Hf2Zr3Zn3 (space group Immm)
functional: DFT (r2SCAN)
average interband contribution to Im(ε) in the 800–2500 nm range: 39

BiWSe2 (space group P-6m2)
functional: r2SCAN+rVV10
volume per atom: 25.4 Å³/atom

MnPd2Zn (space group Pmma)
functional: DFT (r2SCAN)
volume per atom: 14.6 Å³/atom

ordered Ba0.5Sr0.5Pt (space group P-6m2)
functional: DFT (r2SCAN)
theoretical VBM–CBM gap: 0.00 eV

Ga7As2Sb5 (space group Cm), neutral Sb-on-Ga antisite (site 6 of 7), 42-atom cell
functional: r2SCAN+D4
remark: doubtful
net spin magnetisation per cell: 0.110 Bohr magnetons
maximum spin magnetic moment on a single atom: 0.021 Bohr magnetons

YCuMgTe3 (space group P21/m)
functional: r2SCAN+rVV10
elastic constant C46: -2.1 GPa

CSi3 (space group R-3m)
functional: DFT (r2SCAN)
remark: without LO-TO splitting
ω_max(Γ): 732 cm^-1

amorphous Ge31As19Se50
functional: r2SCAN+rVV10
remark: a learned potential made the glass
density: 4.53 g/cm³